Calculated properties

- IrPtRa₆ (space group R3): r2SCAN meta-GGA logarithmic mean energy of the phonons that couple in r2SCAN 4.7 meV, product of λ and the phonons' mean square energy 6 meV²
- Ga₇Pt₃ (space group Im3̄m): r2SCAN meta-GGA logarithmic mean energy of the phonons that couple in r2SCAN 12.2 meV, product of λ and the phonons' mean square energy in r2SCAN 76 meV², depairing current density without defects 0.00 MA/cm²